1. orthorhombic Sc₂Si (space group Pnma): DFT-r2SCAN crystallographic density Dx 3.33 g/cm3, energy above the convex hull of competing phases 68 meV per atom, cohesion energy 4.89 eV/atom, total density of states (TDOS) at EF 0.39 per eV per atom
2. orthorhombic Mg₄O₇Zn₃ (space group Cmmm): DFT-r2SCAN crystallographic density Dx 5.07 g/cm3, energy above the convex hull of competing phases 40 meV per atom, cohesion energy 4.58 eV/atom
3. tetragonal BeHgSe₄Si (space group I-4): DFT-r2SCAN crystallographic density Dx 5.551 g/cm3, ⟨dNN⟩ 2.324 Å, lattice parameter along the a axis 5.674 Å, unit-cell parameter c 10.29 Å, avg. NN distance at the Si site (4 neighbors) 2.291 Å
4. CsMnAs (space group P4/nmm): r2SCAN+rVV10 crystallographic density Dx 5.16 g/cm3, energy above the convex hull of competing phases -134 meV per atom, cohesion energy 3.11 eV/atom